First-principles data

Task: estimate the HSE06+D3(BJ) result for Sr₂AsPS₆ (R3, No. 146).
Answer: calculated smallest direct gap 3.609 eV, hole mass (harmonic mean over directions) 1.150 m_e, shear modulus (Hill average) 7.46 GPa, Young's modulus (Hill average) 20.52 GPa, elastic constant C11 65.61 GPa and elastic constant C12 35.75 GPa